| formula | space group | method | remark | result |
|---|---|---|---|---|
| CoNiB | Fdd2 | r²SCAN | - | energy above hull (E<sub>hull</sub>) 119 meV/atom; atomization energy per atom 5.31 eV per atom; electronic DOS g(E<sub>F</sub>) 0.60 per eV per atom; band value of the electronic specific heat coefficient 4.23 mJ/(mol K²); density 7.73 g/cm3 |
| Hf<sub>0.36</sub>Al<sub>0.35</sub>Zr<sub>0.29</sub>O<sub>0.95</sub>N<sub>0.58</sub> glass | - | r2SCAN+rVV10 | a learned potential made the glass | lattice vibrational entropy at room temperature 2.14 k_B per atom; vibrational zero-point energy 75.3 meV/atom |
| TiFeP | P-62m | PBEsol+DMFT | - | linear specific heat coefficient γ 9.873 mJ/(mol K²) |
| Ag<sub>5</sub>Cr<sub>2</sub>F<sub>12</sub> | C2/m | r2SCAN+U | - | constant-volume heat capacity at 50 K 133 J/(mol K); constant-volume heat capacity at 100 K 247 J/(mol K); constant-volume heat capacity at 200 K 365 J/(mol K); constant-volume heat capacity at 298 K 414 J/(mol K); constant-volume heat capacity at 600 K 456 J/(mol K); constant-volume heat capacity at 1000 K 467 J/(mol K) |